When ordered SiSe0.5S1.5 (space group Cm, monoclinic) is calculated with r2SCAN+rVV10, the percent a-axis strain at 1% volumetric strain is 0.43, the axial strain εb (%) at a volume strain of 1% is 0.08 and the percent change in lattice parameter c per 1% change in volume is 0.51.

When PrRhSn (space group P-62m, hexagonal) is calculated with DFT-r2SCAN, the percent a-axis strain at 1% volumetric strain is 0.36 and the percent change in lattice parameter c per 1% change in volume is 0.28.